Q: What does HSE06 give for ordered PbS₀.₇₅Se₀.₂₅ (P2₁/m, No. 11)?
A: The unit cell volume (16 atoms) is 436.6 Å³.

Task: estimate the r²SCAN+U result for barium cobaltate (Cmc2₁, No. 36).
Answer: unit cell volume (20 atoms) 340.2 Å³

Q: What does LDA give for WMoSe₂Te₂ (P3m1, No. 156)?
A: The unit cell volume (6 atoms) is 128.6 Å³ and the volume per atom is 21.44 Å³.

Q: What does r²SCAN give for MgHg₃S₄ (P4̄3m, No. 215)?
A: The unit cell volume is 201.6 Å³, the number of formula units Z is 1 and the volume per atom is 25.20 Å³.

Task: estimate the r²SCAN result for Sc2FeCo3 (R-3m).
Answer: unit cell volume (hexagonal axes) 250.4 Å³, number of formula units Z 3 and volume per atom 13.91 Å³

Task: estimate the r²SCAN result for MoAl (Pmma, No. 51).
Answer: unit cell volume (Z = 2) 60.63 Å³

Task: estimate the r²SCAN result for Nd₂PdPtO₅ (Pm, No. 6).
Answer: unit cell volume (18 atoms) 244.1 Å³ and volume per atom 13.56 Å³

Task: estimate the r²SCAN result for hcp Cd (P63/mmc).
Answer: unit cell volume (2 atoms) 43.54 Å³

Task: estimate the EAM (force field) result for ZrCu₃ (P6₃/mmc, No. 194) (remark: doubtful: it relaxed to a cell whose proportions differ from the given one's by over 8%).
Answer: unit cell volume 108.9 Å³, number of atoms in the cell 8 and volume per atom 13.62 Å³

Task: estimate the MACE-MPA-0 (machine-learned potential) result for NbO2 (I41/amd).
Answer: unit cell volume 154.0 Å³ and number of atoms in the cell 12

Q: What does BEEF-vdW give for Ta₂Nb₂Pt (Cm, No. 8)?
A: The unit cell volume is 177.0 Å³ and the number of formula units Z is 2.

Task: estimate the PBEsol result for ordered Cd₀.₅Hg₀.₅Te (P4̄m2, No. 115).
Answer: unit cell volume (4 atoms) 138.3 Å³ and volume per atom 34.58 Å³

Task: estimate the PBE result for VOsB8 (P21212).
Answer: unit cell volume 160.8 Å³ and number of formula units Z 2

Task: estimate the r²SCAN+rVV10 result for HfZr₂SnSe₈ (C2/m, No. 12).
Answer: unit cell volume (Z = 2) 622.8 Å³ and volume per atom 25.95 Å³

Task: estimate the SevenNet-l3i5+D3(BJ) (machine-learned potential) result for PbTiBr₆ (P312, No. 149).
Answer: unit cell volume (Z = 1) 260.9 Å³ and volume per atom 32.62 Å³

Task: estimate the r²SCAN result for Ca2TiO4 (Pbam).
Answer: unit cell volume (Z = 2) 169.3 Å³